Computed values

When monoclinic Ga4 Ti3 Zn2 in C2/m, monoclinic is calculated with r²SCAN, the mean imaginary part of the interband dielectric function from 800 to 2500 nm is 29.

We ran r²SCAN on orthorhombic Au1 Nb1 Rh2 in Pmmn, orthorhombic and found that its mean imaginary part of the interband dielectric function from 800 to 2500 nm is 46.

We ran r2SCAN+rVV10 on monoclinic Ni1 P1 Se4 in C2/m, monoclinic and found that its mean imaginary part of the interband dielectric function from 800 to 2500 nm is 15.

When tetragonal C1 Cr1 Ga1 Y2 in P4/mmm, tetragonal is calculated with r²SCAN, the mean imaginary part of the interband dielectric function from 800 to 2500 nm is 20.